{"compound": "U3O8", "space_group": "P-31m", "method": "r2SCAN meta-GGA", "highest spin magnetic moment among all atomic sites [Bohr magnetons]": 1.186}
{"compound": "SrZrSi2O7", "space_group": "P2_1/c, monoclinic", "method": "r2SCAN meta-GGA", "average Bader volume of Sr [Å³]": 17.7, "average Bader volume of Zr [Å³]": 10.0, "average Bader volume of Si [Å³]": 2.8, "average Bader volume of O [Å³]": 16.3}
{"compound": "dithallium tritelluride", "space_group": "Cc, monoclinic", "method": "r²SCAN+rVV10", "bulk elastic modulus [GPa]": 22}
{"compound": "Li5AgCl6", "space_group": "C2/m", "method": "r2SCAN meta-GGA", "effective mass m_n* for electrons 8° away from [101] [m₀]": 0.54, "electron effective mass along b [m₀]": 0.61, "effective mass m_n* for electrons 8° away from [10−1] [m₀]": 0.68}